First-principles data

With DFT (r2SCAN), we obtain for the Sr-Pt-Bi compound Sr₄PtBi₂ (I-42d, tetragonal) a total magnetic moment per atom of 0.00 Bohr magnetons per atom.

Calculations on Co₃Al₂B₂ (cobalt aluminum boride) (Cmmm, orthorhombic) with DFT (r2SCAN) yield a shear modulus G of 124 GPa, a Young's modulus of elasticity of 310 GPa, a lateral contraction ratio ν of 0.25, a density of 6.20 g/cc, a bulk modulus B of 205 GPa and a universal anisotropy index A^U of 0.19.

With a learned potential, we obtain for a-Ge–As–Te–Se (27 at.% Ge, 15 at.% As, 26.7 at.% Te and 31.3 at.% Se) a density of 4.696 g/cc, an atomic number density of 31.554 atoms/nm³ and an average number of nearest neighbors per atom of 2.723.

Calculations on Ba₂SnTe₃ (barium tin telluride) (C2/c, monoclinic) with hybrid DFT (HSE06) yield a calculated VBM–CBM gap of 2.21 eV.

With DFT (PBEsol), we obtain for Pb₄Cd₂S₃Se₃ (C2/m, monoclinic) a G_Hill of 26.03 GPa, a Hill Young's modulus E_H of 68.36 GPa, a ν (Hill average) of 0.313, a polycrystalline longitudinal sound velocity of 3.530 km s⁻¹ and a shear sound speed (polycrystalline) of 1.842 km s⁻¹.

Calculations on half-Heusler VCoSn (F-43m, cubic) with DFT (r2SCAN) yield a mean LO phonon frequency ω_LO of 40 meV.

Calculations on Cd5Te4S (R3m) with HSE06 + SOC yield an intrinsic a-axis thermopower at 600 K of -206 uV/K and an intrinsic a-axis thermopower at 900 K of -178 uV/K.

Calculations on AlIr on amorphous SiO2 with r2SCAN with HSE06 band edges (remark: a learned potential made the glass; doubtful) yield a p-type Schottky barrier of 5.09 eV.